Within hybrid DFT (HSE06), mullite-type BiMn₂O₅ is found to have a calculated direct band gap of 2.63 eV and a calculated electronic band gap E_g with SOC included of 2.52 eV. Measurements on it find a band gap of 1.2 eV (approximate value).

Substitutional titanium on the gallium site in ZnInGaO₄ (indium gallium zinc oxide) [R3m] (in the growth environment that most promotes this defect) was studied in r2SCAN with HSE06 band edges (remark: further charges may be stable), where its ΔE_f(q = 0) with the Fermi energy at the VBM equals 0.40 eV.

Within r2SCAN+U, MnNbVO6 [Pca21] is found to have an energy separation between the spin-up and spin-down valence band maxima of 1.34 eV and an energy of the other spin channel's band edge above the conduction band minimum of 0.34 eV.

Within r2SCAN+rVV10, BaCuScTeSe₂ [Cmcm] is found to have a principal EFG component V_zz at the Ba site of 2.66 ×10²¹ V/m², an EFG asymmetry parameter η at the Ba site of 0.06, a magnitude of the Ba quadrupole coupling constant of 15.2 MHz, a highest zero-field quadrupole resonance frequency of the Ba nuclei of 7.59 MHz, a principal EFG component V_zz at the Cu site of 1.32 ×10²¹ V/m² and an EFG asymmetry parameter η at the Cu site of 0.55.

6H-silicon carbide [P6₃mc] was studied in DFT-LDA, where its calculated min. direct gap equals 3.155 eV. Experiment gives SiC (cubic, F-43m) a smallest direct gap of 6.0 eV (300 K).

Sc3AlN2 [P63/mmc] was studied in DFT (r2SCAN) (remark: metallic, and in good metals electrons carry most of the heat), where its B/G ratio equals 1.33, its longitudinal wave speed c_L equals 8.60 km s⁻¹, its transverse sound velocity equals 5.27 km s⁻¹, its mean sound velocity v_m equals 5.82 km s⁻¹, its Θ_D equals 710 K and its minimal lattice thermal conductivity (k_min) equals 1.8 W m-1 K-1.

Within r2SCAN+U, La3MnO6 [Cmc21] is found to have a K_0 of 107 GPa.

Within Boltzmann equation in r2SCAN+U, with Cu's mass set to 20, CuZn4O5 [I-4] (temperature: 300, mass of: Cu, mass: 20.0) (remark: without scattering by spins) is found to have a lattice thermal conductivity along the b axis at room temperature (BTE, r2SCAN+U) with the atomic mass of one element modified of 4.43 W m-1 K-1 and a phonon thermal conductivity in the c direction at room temperature from the BTE with r2SCAN+U force constants and an artificial mass for one element of 5.62 W m-1 K-1.

Li₄Pa₃Se₈ [R3̄m] was studied in hybrid DFT (HSE06), where its calculated band gap equals 2.1 eV.

TmHg [Pm3̄m] was studied in DFT (r2SCAN), where its shortest Tm–Hg distance equals 3.15 Å.

BaIr₂Al₂ [P4/nmm] was studied in DFT (r2SCAN), where its R at λ = 450 nm equals 55 %, its R at λ = 550 nm equals 52 %, its R at λ = 633 nm equals 55 % and its R at λ = 650 nm equals 55 %.

Within hybrid DFT (HSE06), the (001) surface plane of MgCd₂ZnSe₄ [I4̄] (outermost layer Cd (out of MgCd), subsurface 2 Se, from the bulk band edges) is found to have a surface electron affinity of 3.8 eV.

Within r2SCAN+rVV10, Ba₁₀Bi₇Nb₃O₃₀ [P1̄] is found to have a K_0 of 131 GPa.

MoCrIr₂ [P4/mmm] was studied in DFT (r2SCAN), where its modulus of the Mo atomic spin moment with SO coupling equals 0.16 μB and its modulus of the Cr atomic spin moment with SO coupling equals 2.65 μB.

Within DFT (r2SCAN), Rh4Pt3Cu [C2/m] is found to have a shortest Rh–Pt distance of 2.66 Å and a shortest Rh–Cu distance of 2.67 Å.

amorphous Sn50In18Si18Ga14 oxide was studied in r2SCAN+rVV10 (remark: a learned potential made the glass; this method failed its lab check; its conductivities tend to be low), where its Allen–Feldman thermal conductivity κ_AF at T = 100 K equals 0.394 W m-1 K-1, its Allen–Feldman thermal conductivity κ_AF at T = 150 K equals 0.524 W m-1 K-1, its Allen–Feldman thermal conductivity κ_AF at T = 200 K equals 0.613 W m-1 K-1, its Allen–Feldman thermal conductivity κ_AF at T = 250 K equals 0.675 W m-1 K-1, its Allen–Feldman thermal conductivity κ_AF at T = 400 K equals 0.773 W m-1 K-1 and its Allen–Feldman thermal conductivity κ_AF at T = 500 K equals 0.803 W m-1 K-1.